rhombohedral MnCo5Ga4 [R-3m]; DFT-r2SCAN; unit cell volume (hexagonal axes, 30 atoms): 350.4 Å³; volume per atom: 11.68 Å³
chalcopyrite Ga0.5Al0.5As; DFT-r2SCAN; unit cell volume (16 atoms): 365.2 Å³
orthorhombic TiNbPd14 [Cmmm]; N12; cell volume V: 475.9 Å³; number of formula units Z: 2; volume per atom: 14.87 Å³
V3Rh [Pm-3n]; WC; unit cell volume: 106.0 Å³; number of atoms in the cell: 8